First-principles data

monoclinic Ba2CaMgAl2F14 (space group C2/c)
functional: DFT-r2SCAN
highest phonon frequency ω_max: 713 cm-1
highest zone-center longitudinal optical phonon frequency: 713 cm-1
average phonon frequency: 301 cm-1
Debye temperature from the mean phonon frequency: 578 K
maximum phonon gap: 37 cm-1
zero-point energy: 56.1 meV atom⁻¹

Ga5P3Se3 (space group Pmm2), electrons
functional: HSE06 with spin–orbit coupling
max. power factor/τ (T = 300 K): 13 ×10¹⁰ W/(m K² s)
max. power factor/τ (T = 600 K): 43 ×10¹⁰ W/(m K² s)
max. power factor/τ (T = 900 K): 78 ×10¹⁰ W/(m K² s)

orthorhombic NaAcPdO3 (space group Immm)
functional: r²SCAN shifted to the HSE06 gap
real part of the refractive index for E ∥ a at 589 nm: 2.63
refractive index along the b axis at 589 nm: 2.20
refractive index n_c at 589 nm: 2.43

hexagonal HfZrCS (space group P-6m2)
functional: rSCAN
volume: 15.1 Å³/atom

SrSeO3 (space group P21/m)
functional: DFT-r2SCAN
Se–O nearest-neighbor distance: 1.70 Å
Sr–O nearest-neighbor distance: 2.62 Å

rhombohedral La8P3Te4S (space group R-3m)
functional: r²SCAN+rVV10
ε′(633 nm): 4.3
ε_2 at 633 nm: 1.8

hexagonal MgAgGa (space group P-62m)
functional: DFT-r2SCAN
plasma frequency: 5.61 eV
root mean square (RMS) electron velocity on the Fermi surface: 8.68 ×10⁵ m/s
λ × ρ_0: 15.0 ×10⁻¹⁶ Ω m²
lowest free-carrier plasma energy: 5.21 eV
highest plasma frequency ω_p in any direction: 6.33 eV
ρλ product along the best axis: 11.7 ×10⁻¹⁶ Ω m²

orthorhombic ZnInGaO4 (space group Cmcm), (110) face, ZnGa-terminated, with O beneath
functional: DFT-r2SCAN
theoretical surface band gap: 1.59 eV

trigonal Ba3Y2WO9 (space group P-3m1)
functional: DFT-HSE06
electronic dielectric constant: 4.06
refraction index: 2.02
n_max − n_min: 0.004
normal-incidence reflectivity from ε_∞: 0.113
electronic contribution to the polarizability: 28.1 Å³ per formula unit

tetragonal LiFeI4 (space group I-4)
functional: DFT-PBEsol
remark: not the ground state
min. optical phonon freq. at Γ (imag. as negative): 27.67 cm-1

pyrite-type SiN2
functional: DFT-r2SCAN
shear modulus: 369 GPa
E: 820 GPa

tetragonal Na5YW4O16 (space group I41/a)
functional: r²SCAN shifted to the HSE06 gap
direct absorption onset at α = 1 μm⁻¹: 6.29 eV
theoretical absorption onset energy minus bandgap: 0.11 eV
direct absorption onset at α = 10 μm⁻¹: 6.39 eV
direct absorption coefficient at 589 nm: 0.00 per μm
ideal solar conversion efficiency of a 0.5 micron thick PV cell without phonon-assisted absorption: 0.0 %

trigonal Sc2HfRu3 (space group P-3m1)
functional: DFT-r2SCAN
avg. Im ε_inter for λ from 800 to 2500 nm: 12

tetragonal Nb2CuZn (space group P4/mmm)
functional: DFT-r2SCAN
heat of formation: -0.01 eV atom⁻¹

C4H3KN2O2S (space group P2/c)
functional: r²SCAN+rVV10
elastic stiffness constant C11: 84.0 GPa
elastic stiffness constant C12: 14.2 GPa
elastic stiffness constant C13: 18.4 GPa
elastic stiffness constant C22: 26.9 GPa
elastic stiffness constant C23: 16.8 GPa
elastic stiffness constant C33: 46.7 GPa

Eu3Cu2Zn2P4 (space group P-3m1)
functional: DFT-r2SCAN
reflectance (λ = 450 nm): 41 %
reflectance (λ = 550 nm): 40 %
reflectance (λ = 633 nm): 37 %
reflectance (λ = 650 nm): 36 %

tetragonal Cu6TaVS8 (space group P-4m2), at 600 kelvin
functional: DFT-r2SCAN
cutoff frequency for 50% of the phonon heat transport: 35 cm-1
cutoff frequency for 90% of the phonon heat transport: 63 cm-1

monoclinic LiN3 (space group C2/m)
functional: DFT-r2SCAN
number of electrons in occupied 2p states per N atom: 3.3
occupied N 2p band center relative to the valence band maximum: -4.63 eV

ErIrGe (space group Pnma)
functional: DFT-r2SCAN
shear modulus: 74 GPa
E: 190 GPa

α-quartz SiO2 (space group P3221), complex of F at an interstitial site and N at the O position
functional: DFT-HSE06
remark: N_O–F_i can rearrange into a lower defect
total magnetisation (charge state +1): 1 μ_B
total magnetisation (charge state 0): 0 μ_B
total magnetisation (charge state -1): 1 μ_B
total magnetisation (charge state -2): 0 μ_B

monoclinic Tb2CoGe2 (space group C2/m)
functional: DFT-r2SCAN
Co–Ge nearest-neighbor distance: 2.39 Å
Tb–Ge nearest-neighbor distance: 2.94 Å

Na (110) coating on tetragonal zirconia-structured ZrO2 (101)
functional: r²SCAN+rVV10
interfacial separation: 1.96 Å

monoclinic SiP2O7 (space group P21/c), at 300 kelvin
functional: DFT-r2SCAN
cutoff frequency for 50% of the phonon heat transport: 104 cm-1
cutoff frequency for 90% of the phonon heat transport: 338 cm-1

cubic IrPtCuGa (space group F-43m)
functional: DFT-r2SCAN
N(E_F): 0.33 per eV per atom

cubic TbPoF (space group P213), (110) face
functional: DFT-r2SCAN
surface energy per unit area: 0.42 J m⁻²

η-TiNi3, at 300 kelvin
functional: DFT-r2SCAN
remark: metallic, and in good metals electrons carry most of the heat; the lattice part leaves out scattering by electrons, so may be too high
electronic part of the thermal conductivity at room temperature derived from the electrical resistivity via the W–F law: 31 W m-1 K-1
lattice thermal conductivity along the a axis: 17 W m-1 K-1
lattice thermal conductivity along [010]: 17 W m-1 K-1
lattice thermal conductivity along the c axis: 16 W m-1 K-1

tetragonal Sr4ZnS5 (space group I4/mmm)
functional: SevenNet-l3i5+D3(BJ) (machine-learned potential)
min. optical phonon freq. at Γ (imag. as negative): -172.0 cm-1

cubic La4Ir6O19 (space group I23)
functional: DFT-r2SCAN
Ir–O nearest-neighbor distance: 1.95 Å
La–O nearest-neighbor distance: 2.48 Å

tetragonal ordered Hg0.25Zn0.75Te (space group I-42m)
functional: DFT-HSE06
theoretical direct gap E_g^dir: 1.55 eV
theoretical electronic band gap E_g with SOC included: 1.25 eV

Co3O2F4 (space group C2/m)
functional: r²SCAN+U
heat of formation: -1.82 eV atom⁻¹

Bi4Se3S3 (space group Pmc21)
functional: r²SCAN+rVV10
remark: without LO-TO splitting
highest phonon wavenumber at q = 0 (without LO–TO splitting): 280 cm-1

MgCdHfO4 (space group Imma), on the lattice of MgZnHfO4
functional: GW (G₀W₀@r²SCAN)
theoretical minimum direct energy gap: 5.006 eV